First-principles data

We ran DFT (r2SCAN) on Cd2HgTe3 (space group Cmc21) and found that its unit cell volume (Z = 4) is 849.4 Å³.